First-principles data

| compound | space group | theory | remark | formation enthalpy [eV atom⁻¹] | observed |
|---|---|---|---|---|---|
| CaCo₃Fe₅O₂₄Sr₇ | Cm, No. 8 | r²SCAN+U | - | -2.10 | - |
| Sr2Mg3Zn | R-3m | r2SCAN | - | -0.10 | - |
| scheelite-type AsBiO₄ | - | r2SCAN | - | -1.43 | AsBiO4 (phase not stated): formation enthalpy = -795.21 kJ/mol (298.15 K) |
| Al₂Ir₃Mo | P4/mmm, No. 123 | MS-B86bl | doubtful: it includes the strain energy of another functional's geometry | -0.74 | - |
| O₂₃Rb₆Si₁₀ | P6̄2m, No. 189 | r2SCAN | - | -2.81 | - |
| BiGaMg₂O₆ | R3, No. 146 | HSE06 | - | -1.90 | - |
| Ca3GeO | Imma | r2SCAN | - | -1.74 | - |
| BeLa₃S₇Sb | P6₃, No. 173 | r2SCAN | - | -1.75 | - |
| BaCdNH | P63mc | PBEsol | doubtful: two programs disagree under PBEsol | -0.19 | - |
| Ge₃Zr₂ | I4̄m2, No. 119 | r2SCAN | - | -0.71 | - |
| Al₆BeO₁₀ | P2₁/c, No. 14 | PBE | - | -2.96 | Al6BeO10 (phase not stated): formation enthalpy = -5619.1 kJ/mol (298 K) |
| Br₆Ga₂InY | R3, No. 146 | r²SCAN+rVV10 | - | -1.16 | - |